Calculations on monoclinic N3 Ni1 Zr6 (P21/m) with r²SCAN yield an energy above the convex hull of 93 meV atom⁻¹, a cohesive energy of 6.55 eV atom⁻¹, a D(E_F) of 0.48 per eV per atom, a bare Sommerfeld coefficient of 11.4 mJ/(mol K²) and a density ρ of 6.96 g cm⁻³.